DFT results

With r²SCAN, we obtain for Y3MgN (R-3c, #167) an Y 4d orbital occupancy per atom of 2.0, an EF-referenced center of mass of the occupied Y 4d partial DOS of -1.38 eV, a N 2p orbital occupancy per atom of 4.2 and an EF-referenced center of mass of the occupied N 2p partial DOS of -3.50 eV.
Calculations on ordered CuI0.75Br0.25 (Cm, #8) with the RPA on formation and cohesion (on r2SCAN's orbitals) yield a RPA atomization energy per atom of 2.50 eV per atom and a RPA energy of formation ΔEf of -0.29 eV per atom.
Calculations on RbClF (I4/mmm) with PBEsol yield a formation energy from the elements of -1.87 eV per atom.
Calculations on La4AgAu3 (Pmm2, #25) with r²SCAN yield an imaginary part of the interband dielectric function at 3 eV of 6.1 and an imaginary part of the interband dielectric function at 5 eV of 5.7.
With r²SCAN, we obtain for Y2Au5Al8Si2 (Cmmm, #65) (remark: metallic, and in good metals electrons carry most of the heat) a bulk/shear modulus ratio of 2.48, a speed of sound (longitudinal) of 4.85 km/s, a speed of sound (transverse waves) of 2.49 km/s, a mean sound velocity vm of 2.79 km/s, a ΘD of 312 K and a minimum lattice thermal conductivity of 0.78 W m⁻¹ K⁻¹.
Calculations on FePd2Au2 (I4/mmm, #139) with r²SCAN yield a partial DOS of Fe 3d states at EF per eV and Fe atom of 0.70, a partial DOS of Pd 4d states at EF per eV and Pd atom of 0.21 and a partial DOS of Au 5d states at EF per eV and Au atom of 0.089.
Calculations on MgFeSn2O6 (P1, #1) with r2SCAN+U yield a mean on-site interatomic force constant (IFC) for Mg of 144 N/m, a mean on-site interatomic force constant (IFC) for Fe of 146 N/m, a mean on-site interatomic force constant (IFC) for Sn of 431 N/m and a mean on-site interatomic force constant (IFC) for O of 209 N/m.
Calculations on Ni4Pt3Zn (Pmma) with r²SCAN yield a density of states at the Fermi energy of 0.75 per eV per atom.
Calculations on Sr2Ga (C2/m, #12) with r²SCAN yield an average partial charge on strontium by Bader partitioning of 0.98 e and an average partial charge on gallium by Bader partitioning of -1.97 e.
Calculations on electrons in LaBiO2Te (I4mm) with HSE06 + spin-orbit coupling yield a Seebeck coefficient at 300 K and a carrier concentration of 1e+18 cm⁻³ of -336 uV/K, a Seebeck coefficient at 300 K and a carrier concentration of 1e+19 cm⁻³ of -154 uV/K, a Seebeck coefficient at 300 K and a carrier concentration of 1e+20 cm⁻³ of -72 uV/K and a Seebeck coefficient at 300 K and a carrier concentration of 1e+21 cm⁻³ of -34 uV/K.
With r2SCAN+rVV10, we obtain for P213 PtAl(110) on Pnnm PtGe2(110) a work of separation W_sep of 2.40 J/m2, a shortest interfacial contact distance of 2.41 angstrom and a Φ(PtAl) − Φ(PtGe2) of 0.35 eV.
With HSE06, we obtain for ZrNbW2C2 (Pm, #6) a theoretical band gap of 0.00 eV.
With r2SCAN + spin-orbit coupling, we obtain for electron carriers in Ba3CaPdO6 (R-3c, #167) (remark: The electrons are so heavy that they may hop rather than move in bands, which the calculation assumes) a Seebeck coefficient at 900 K and a carrier concentration of 1e+18 cm⁻³ of -834 uV/K, a Seebeck coefficient at 900 K and a carrier concentration of 1e+19 cm⁻³ of -635 uV/K, a Seebeck coefficient at 900 K and a carrier concentration of 1e+20 cm⁻³ of -437 uV/K and a Seebeck coefficient at 900 K and a carrier concentration of 1e+21 cm⁻³ of -236 uV/K.
Calculations on Ba2BiAlTe5 (Cmc21) with r2SCAN+rVV10 yield a rigidity modulus of 15.4 GPa, a Young's modulus E of 39.9 GPa, a Poisson ratio of 0.30, a ρ_calc of 5.89 g/cm³, a bulk modulus −V(∂P/∂V) of 32.3 GPa and an AU of 1.6.
With r2SCAN+U+rVV10, we obtain for NiFeCl6 (C2/m, #12) a net magnetization of 0.25 μB per atom.
Calculations on F on O's site in alpha-V2O5 (Pmmn) (site 4e at 0.25 0.1 0.49) with HSE06 yield a ZPL for capture of a valence-band hole (initial charge state 0) of 2.13 eV, a lattice reorganization energy λ (h⁺ capture, initial q = 0) of 0.88 eV, a mean phonon energy Eph for capture of a hole by the 0 charge state of 96 meV, a lower bound on the Huang–Rhys factor S for hole capture in charge state 0 of 9.2, a classical barrier height Eb for nonradiative h⁺ capture at q = 0 of 0.45 eV and a peak photon energy emitted if hole capture by the 0 charge state is radiative of 1.26 eV.